First-principles data

We ran r2SCAN on Pt₂Ir₂SrSi₄ (space group #105) and found that its crystal density is 10.89 g/cc, its cohesive energy (E_coh) is 5.82 eV per atom and its DOS at E_F is 0.45 per eV per atom. When Be₄MoTa (space group #216) is calculated with r2SCAN, the crystal density is 7.91 g/cc, the energy relative to the most stable decomposition products is -11 meV per atom, the cohesive energy (E_coh) is 5.10 eV per atom and the DOS at E_F is 0.60 per eV per atom. When MoNb₂B₂ (space group #65) is calculated with PBE, the crystal density is 8.14 g/cc, the energy relative to the most stable decomposition products is 48 meV per atom, the cohesive energy (E_coh) is 7.18 eV per atom and the DOS at E_F is 0.32 per eV per atom. We ran r2SCAN+rVV10 on Sn₂Cs₂O₃ (space group #199) and found that its crystal density is 5.18 g/cc, its energy relative to the most stable decomposition products is -47 meV per atom and its cohesive energy (E_coh) is 4.06 eV per atom. In the lab, Sn2Cs2O3 (orthorhombic, Pnma) shows a density of 4.84 g/cm³.